First-principles data

Mn2TiV3(PO4)6 (P1) by hybrid DFT (HSE06) => calculated direct band gap 1.79 eV
K3Tm3NpS8 (R-3m) by r²SCAN+rVV10 => CBM effective mass 4.30 mₑ
K2NaV5O14·5H2O (P-1) by DFT (r2SCAN) => average QTAIM charge of K 0.90 e, average QTAIM charge of Na 0.90 e, average QTAIM charge of V 2.30 e, average QTAIM charge of O -1.07 e, average QTAIM charge of H 0.62 e
(001) GdSI surface (Pmmn) by r²SCAN+rVV10 => surface energy σ 0.10 J/m^2
Ca4InO5 (I4/m) by DFT-PBEsol => net magnetization 0.00 μ_B/atom
Fe5Co3Pd2 (C2/m) by DFT-PBEsol => electronic density of states near the Fermi level (within about 0.4 eV) 0.871 states/eV per atom, spin polarization near the Fermi level -53.54 %, highest spin moment of any atom 2.762 Bohr magnetons
(001) CdSbS2Br surface (C2/m), terminated by S over Sb, from the bulk band edges by DFT (r2SCAN) => surface ionization potential 5.71 eV
LaZn3Ti4O12 (Im-3) by hybrid DFT (HSE06) => calculated bandgap energy 0.00 eV
RuRhPt (I4mm) by DFT (r2SCAN) => DOS(EF) 0.86 per eV per atom
LaNiPdGe2 (P4/nmm) by DFT (r2SCAN) => ρλ along the worst axis 24.0 ×10⁻¹⁶ Ω m²
K2Ag2ThS4 (C2/m), +1.6% [100] uniaxial strain by hybrid DFT (HSE06) => softest optical mode frequency at q = 0 (negative if unstable) 56.65 cm^-1
Na2NiInO4 (P2/m) by r²SCAN+U => ρλ along the worst axis 342 ×10⁻¹⁶ Ω m², current spin polarisation P 100 %
La2MgAlO6 (R-3) by DFT (r2SCAN) => perceptual lightness L* 26, color coordinate a* 4, color parameter b* -11, CIELAB chroma C* 11
YMgPt2Ge2 (P-3m1) by DFT (r2SCAN) => main component Vzz of the EFG tensor at Ge 12.9 ×10²¹ V/m², electric field gradient asymmetry η at the germanium nucleus 0.00, magnitude of the Ge quadrupole coupling constant 61.0 MHz, position of the highest-frequency peak in the germanium NQR spectrum 10.2 MHz
amorphous Ni62N23Mo15 by DFT (r2SCAN) (remark: a learned potential made the glass; this method failed its lab check) => overall thermal conductivity λ at room temperature 5.42 W/mK, electronic thermal conductivity at room temperature 4.68 W/mK, lattice thermal conductivity at room temperature 0.74 W/mK
La4PdO7 (C2/m), -4.5% uniaxial deformation along [100], cell otherwise fixed by MACE-MPA-0+D3(BJ) (machine-learned potential) => strain-induced change in total energy 24.56 meV atom⁻¹, uniaxial stress (+ tensile, − compressive) -11.82 GPa
copper hydroxyfluoride (Cu(OH)F) (P21/c) by r²SCAN+U+rVV10 => main component Vzz of the EFG tensor at Cu -18.7 ×10²¹ V/m², electric field gradient asymmetry η at the copper nucleus 0.17, magnitude of the Cu quadrupole coupling constant 99.5 MHz, position of the highest-frequency peak in the copper NQR spectrum 50.0 MHz, main component Vzz of the EFG tensor at O 7.00 ×10²¹ V/m², electric field gradient asymmetry η at the oxygen nucleus 0.22
SnSi3 (Pm-3m) by DFT (r2SCAN) => net magnetization 0.00 μ_B/atom
LaSc2NO2 (P-3m1) by HISS => softest optical mode frequency at q = 0 (negative if unstable) 131.6 cm^-1
Mn2FeReO6 (R3) by r²SCAN+U => crystallographic density Dx 6.69 g cm⁻³, signed distance to the hull of all other phases (positive above) 55 meV atom⁻¹
Mn5Pd (Pmmm) by SevenNet-l3i5 (machine-learned potential) => softest optical mode frequency at q = 0 (negative if unstable) -101.8 cm^-1
LaAl2B28 (P1) by DFT (r2SCAN) => bulk modulus K 195 GPa
Cs2ReO2S2 (C2/c) by r²SCAN+rVV10 shifted to the HSE06 gap => long-wavelength refractive index 2.07, electronic dielectric constant 4.27, optical constant n at 589 nm 1.47, birefringence in the long-wavelength limit 0.254, Δn(589 nm) 0.734, photon energy at which the direct absorption coefficient reaches 1 μm⁻¹ 1.79 eV
AgMgGaSe3 (Cm) by r²SCAN+rVV10 => mean onsite force constant of the silver atoms 52 N/m, mean onsite force constant of the magnesium atoms 102 N/m, mean onsite force constant of the gallium atoms 150 N/m, mean onsite force constant of the selenium atoms 128 N/m